Sc4PdZnGa2 (R-3m)
functional: SevenNet-0 (machine-learned potential)
volume per atom: 18.8 Å3/atom

Cr3NbS8 (R-3m, no. 166)
functional: r2SCAN
magnetization M: 0.59 μB/atom

tungstic oxide (P-42_1m, no. 113), (001) in-plane biaxial strain of +1.5%, no out-of-plane cell relaxation
functional: PBEsol
lowest zone-centre optic mode frequency (negative when imaginary): 67.04 cm-1

Sr2Au3Al4Sb (P-4m2, no. 115)
functional: r2SCAN
interband part of Im ε(ω) at a photon energy of 0.5 eV: 85
interband part of Im ε(ω) at a photon energy of 0.75 eV: 64
interband part of Im ε(ω) at a photon energy of 1 eV: 40
interband part of Im ε(ω) at a photon energy of 1.25 eV: 23
interband part of Im ε(ω) at a photon energy of 1.5 eV: 16
interband part of Im ε(ω) at a photon energy of 2 eV: 12

Na4TlCu3F12 (Im-3, no. 204)
functional: r2SCAN+U
density of states at the Fermi energy: 0.76 per eV per atom

V10Si6P (P-31m, no. 162)
functional: r2SCAN
orbital-resolved DOS at EF for V 3d (eV⁻¹ per V atom): 0.98
orbital-resolved DOS at EF for Si 3p (eV⁻¹ per Si atom): 0.061
orbital-resolved DOS at EF for P 3p (eV⁻¹ per P atom): 0.044

Co2Si3P (P-4m2)
functional: r2SCAN
elastic constant C11: 282 GPa
elastic constant C12: 107 GPa
elastic constant C13: 148 GPa
elastic constant C33: 232 GPa
elastic constant C44: 88.6 GPa
elastic constant C66: 41.5 GPa

B3 beryllium sulphide, +2% uniaxial strain parallel to [001]
functional: HSE06+BSE
Eb (lowest direct exciton): 0.340 eV
EX (lowest bright state): 6.284 eV
refractive index at λ = 589 nm from the Bethe–Salpeter equation: 2.501

YSi2 (I4/mmm)
functional: r2SCAN
lowest zone-centre optic mode frequency (negative when imaginary): 182.8 cm-1

CuGa2AsTe2 (I-4m2, no. 119), (116) slab, top layer CuGa2AsTe2, then CuGa2AsTe2, from the bulk band edges
functional: r2SCAN+rVV10
surface ionisation energy: 4.70 eV

wurtzite beryllia (P6_3mc, no. 186), B_Be–B_Be
functional: r2SCAN
E_bind (positive means attraction) for B_Be⁺¹ + B_Be⁺¹ ⇌ (B_Be–B_Be)⁺²: -0.79 eV
E_bind (positive means attraction) for B_Be⁻¹ + B_Be⁺¹ ⇌ (B_Be–B_Be)⁰: 1.98 eV
E_bind (positive means attraction) for B_Be⁻¹ + B_Be⁰ ⇌ (B_Be–B_Be)⁻¹: 2.57 eV
E_bind (positive means attraction) for B_Be⁻¹ + B_Be⁻¹ ⇌ (B_Be–B_Be)⁻²: 1.55 eV

In5GaP5As (P3m1, no. 156), -1% biaxial strain parallel to (11-20)
functional: LDA
remark: doubtful: the gap is so narrow that the bands may be crossed or inverted
calculated energy band gap: 0.13 eV

WMo6Re2C9 (P-62m, no. 189)
functional: r2SCAN, harmonic
r2SCAN frequency of the lowest optical mode at Γ (negative values denote imaginary frequencies): 170 cm-1
highest zone-centre mode frequency from r²SCAN, neglecting LO–TO splitting: 717 cm-1
lowest r2SCAN phonon frequency at zone-boundary points q = G/2 (negative if imaginary): 97 cm-1
largest imaginary phonon frequency (r2SCAN, given as negative, 0 if none): 0 cm-1
maximum phonon frequency (r2SCAN): 740 cm-1
first moment of the normalized r2SCAN phonon density of states: 437 cm-1

CsBiMo2O8 (P2/c)
functional: r2SCAN
K0: 37 GPa

Zr3Mn4Ge4 (Immm)
functional: PBEsol+DMFT at 600 K with a fixed double counting
minimum of the magnetic-ion character at the VBM and at the CBM (DMFT, 0 if gapless or if the gap is set by a wide band): 0.00 %

Bi2Te3/PbI2 bilayer
functional: HSE06 with r2SCAN's spin-orbit shift
calculated energy gap of PbI2: 2.54 eV